Computed values

compound, space group, system, theory, remark, ΔHf (EF = E_VBM + Eg/2) [eV]
α-strontium aluminate, -, "Cr_Al defect, 2a position (0.22, 0.32, 0.71), optimal growth conditions for forming this defect", r2SCAN with HSE06 band edges, -, 1.14
matlockite-type bismuth chloride oxide, -, "O_Cl defect, under the most favorable growth conditions for the defect", r2SCAN+rVV10 with HSE06 band edges, -, 1.05
yttrium scandate, "P6_3cm, #185", "Sc_Y defect, Wyckoff position 4b at (1/3, 2/3, 0.04), growth conditions that minimize the defect formation energy", r2SCAN with HSE06 band edges, -, 0.53
scheelite-type strontium tungstate, -, "F_O defect, under the most favorable growth conditions for the defect", r2SCAN with HSE06 band edges, -, 0.54
Ca3P14Si8, "P2_1/c, #14", "Ge_P defect, 4e site at (0.42, 0.68, 0.72), most favorable growth conditions for the defect", r2SCAN with HSE06 band edges, -, 0.89
C16H10Cl4O6Zn, "P-1, #2", "S_O defect, Wyckoff 2i, x = 0.17, y = 0.54, z = 0.57, at equilibrium with the decomposition phases", r2SCAN+rVV10 with HSE06 band edges, "Its formation energy is below zero at every Fermi level, so either the crystal takes up this defect in bulk, or a competing phase that would limit it isn't listed", -0.20
Al2As3In, "Cc, #9", "Vac_As defect, 4a position (0.14, 0.09, 0.39), optimal growth conditions for forming this defect", r2SCAN+rVV10 with HSE06 band edges, -, 2.67
HgCd2Te3, Cmc21, "F on Te's site, site 4a at 0 0.17 0.37, in the growth that favours it most", r2SCAN+rVV10 with HSE06 band edges, -, 1.24
BiCa2O6V, "Cmc2_1, #36", "Va_Bi defect, under the most favorable growth conditions for the defect", r2SCAN with HSE06 band edges, -, 3.12
AcSF, P4/nmm, "N on S's site, in the growth that favours it most", r2SCAN with HSE06 band edges, further charges may be stable, 2.18
Bi2ZnZrO6, R3, "Zn on Zr's site, in the growth that favours it most", r2SCAN with HSE06 band edges, further charges may be stable, -0.50
FNa5O16Pr4Si4, "I-4, #82", "Vac_F defect, under the most favorable growth conditions for the defect", r2SCAN with HSE06 band edges, -, -1.24